Formula  Symmetry  Case  Theory  Remark  Result
Lu<sub>2</sub>MgSe<sub>4</sub>  Fd-3m, no. 227  T = 600 K  r2SCAN+rVV10  -  frequency below which heat is carried (50%) 29 cm-1; frequency below which heat is carried (90%) 74 cm-1
TiRhPdAg  Pmmm, no. 47  -  r²SCAN  -  formation energy -0.43 eV/atom
Sr<sub>2</sub>AlSbTe<sub>5</sub>  Cmc2<sub>1</sub>, no. 36  -  r2SCAN+rVV10  -  formation energy -1.08 eV/atom
Pt<sub>15</sub>OsSe<sub>16</sub>  Fmm2, no. 42  -  r²SCAN  -  volume 21.6 Å³/atom
Pb<sub>2</sub>O<sub>3</sub>(10-1) [P2<sub>1</sub>/c]/Pb<sub>2</sub>ZrTiO<sub>6</sub>(100) [I4mm] [perovskite (110)] interface  -  -  r2SCAN+rVV10  -  shortest distance across 2.14 Å
In<sub>4</sub>AlAsN<sub>2</sub>Sb<sub>2</sub>  Cm, no. 8  -  HSE06  doubtful: it includes the strain energy of another functional's geometry  formation energy -0.02 eV/atom
Sr<sub>2</sub>AgGe<sub>2</sub>  C2/m, no. 12  -  r²SCAN  -  plasma frequency 2.54 eV; rms Fermi velocity 4.03 ×10⁵ m/s; resistivity times mean free path 32.8 ×10⁻¹⁶ Ω m²; lowest plasma frequency 1.53 eV; highest plasma frequency 3.26 eV; resistivity times mean free path along best axis 22.6 ×10⁻¹⁶ Ω m²
2H-MoS2  P63/mmc  interstitial B  r2SCAN+rVV10 with HSE06 band edges  further charges may be stable  emission width at 300 K (hole capture at charge 0) 0.20 eV
LiSbF<sub>6</sub>  R-3, no. 148  F-site S  HSE06  further charges may be stable  transition level above valence band (+3/+2) 2.31 eV; transition level below conduction band (+3/+2) 5.45 eV; transition level above valence band (+2/+1) 2.84 eV; transition level below conduction band (+2/+1) 4.92 eV; transition level above valence band (+1/0) 3.54 eV; transition level below conduction band (+1/0) 4.22 eV
PdNiSn  P4/nmm, no. 129  -  SevenNet-l3i5 (machine-learned potential)  doubtful: the cell is unstable against strain in DFT  elastic constant C11 164.3 GPa; elastic constant C12 122.2 GPa; elastic constant C13 120.1 GPa; elastic constant C33 213.4 GPa; elastic constant C44 -27.19 GPa
VRuRh<sub>6</sub>  P4/mmm, no. 123  -  r²SCAN  -  width of hyperbolic range 0.00 eV; mean interband ε2 from 800 to 2500 nm 97
AgRhF<sub>6</sub>  Fm-3m, no. 225  -  r²SCAN  -  other spins edge below the valence band top 0.05 eV; other spins edge above the conduction band bottom 1.63 eV
Tl2TiGe3O9  P63/m  -  r²SCAN  -  nearest neighbours (Ge–O) 1.73 Å; nearest neighbours (Ti–O) 1.96 Å; nearest neighbours (Tl–O) 2.83 Å
YIr<sub>2</sub>/ZnSe(110) stack  -  -  r²SCAN  -  interface energy 0.06 J/m²
Rh6PtGa  C2/m  -  r²SCAN  -  mean Bader basin volume (Rh) 14.1 Å³; mean Bader basin volume (Pt) 15.8 Å³; mean Bader basin volume (Ga) 10.8 Å³
Sn2GeSi  I-42d  -  r²SCAN  -  electrons per atom (filled shells, Sn 5s) 1.3; band centre from the valence band top (filled shells, Sn 5s) -8.07 eV; electrons per atom (filled shells, Sn 5p) 2.5; band centre from the valence band top (filled shells, Sn 5p) -3.54 eV; electrons per atom (filled shells, Ge 4s) 1.4; band centre from the valence band top (filled shells, Ge 4s) -9.00 eV
Ti<sub>6</sub>O(0001) [P-31c]/SrAg<sub>5</sub>(0001) [P6/mmm] interface  -  -  r2SCAN+rVV10  -  work of separation 2.94 J/m²; shortest distance across 2.82 Å; contact potential 0.703 eV
Pb2SeTe  R-3m  -  r²SCAN  -  volume 32.1 Å³/atom
LiCrP<sub>2</sub>Se<sub>6</sub>  C2, no. 5  -  r2SCAN+rVV10  -  electron effective mass 2.60 m_e
YOBr/PtSe<sub>2</sub> van der Waals heterostructure  -  -  r2SCAN+rVV10 with HSE06 band edges  this method failed a lab check: barrier for holes  hole barrier from the lower sheet into the upper 2.21 eV
CaLaRh2In4  Amm2  -  r²SCAN  -  electrons per atom (filled shells, In 5s) 1.1; band centre from the Fermi level (filled shells, In 5s) -5.95 eV; electrons per atom (filled shells, In 5p) 2.1; band centre from the Fermi level (filled shells, In 5p) -2.73 eV
fluorite-type PtAl<sub>2</sub>  Fm-3m, no. 225  -  HSE12s  -  lowest optical phonon at the zone centre (negative if imaginary) 235.1 cm⁻¹
Zr(10-10) [P6<sub>3</sub>/mmc]/Ca<sub>2</sub>GeO<sub>4</sub>(100) [Pnma] interface  -  -  r2SCAN+rVV10  -  shortest distance across 2.22 Å; interface dipole 3.04 eV
Sr(OH)<sub>2</sub>  Pnma, no. 62  -  r²SCAN  -  rms displacement at 298 K (H, a) 0.144 Å; rms displacement at 298 K (H, b) 0.225 Å; rms displacement at 298 K (H, c) 0.172 Å
Ca<sub>2</sub>EuIrO<sub>6</sub>  R-3, no. 148  -  r²SCAN  -  mean Bader charge (Ca) 1.60 e; mean Bader charge (Eu) 1.95 e; mean Bader charge (Ir) 2.10 e; mean Bader charge (O) -1.21 e
RbO2Cl  Cmcm  -  r²SCAN  -  lowest optical phonon at the zone centre (negative if imaginary) 26.25 cm⁻¹; mean electronic relative permittivity 2.453; long-wavelength refractive index (mean over directions) 1.566
Cd<sub>2</sub>SiAs<sub>4</sub>  Pnma, no. 62  Cd vacancy, in the growth environment that most promotes this defect  r2SCAN with HSE06 band edges  further charges may be stable  formation energy with Fermi level at valence band top (charge 0) 1.09 eV; formation energy with Fermi level at valence band top (charge -1) 1.11 eV; formation energy with Fermi level at valence band top (charge -2) 1.19 eV
Sr<sub>6</sub>ZrO<sub>8</sub>  Fm-3m, no. 225  -  r²SCAN  -  rms displacement along one axis at 298 K (Sr) 0.081 Å; rms displacement along one axis at 298 K (Zr) 0.061 Å; rms displacement along one axis at 298 K (O) 0.082 Å
C<sub>15</sub>H<sub>11</sub>CrNO<sub>3</sub>  P-1, no. 2  -  r2SCAN+rVV10  -  volume 10.0 Å³/atom
MnPdO<sub>6</sub>  P1, no. 1  -  r2SCAN+rVV10  -  elastic constant (C24) -10.6 GPa; elastic constant (C25) -11.6 GPa; elastic constant (C26) -19.0 GPa; elastic constant (C34) 0.1 GPa; elastic constant (C35) -33.3 GPa; elastic constant (C36) -4.7 GPa
Sr<sub>2</sub>Au<sub>3</sub>Sn  Pmm2, no. 25  -  r²SCAN  -  shear modulus 22.4 GPa; Young's modulus 59.1 GPa; Poisson ratio 0.32; density 9.32 g/cm³; hydrostatic bulk modulus 48.3 GPa; universal anisotropy index 0.75
SrCu<sub>4</sub>Zn<sub>9</sub>  I4/mcm, no. 140  -  r²SCAN  -  quadrupole coupling size (Cu) 5.00 MHz; highest NQR line (Cu) 2.70 MHz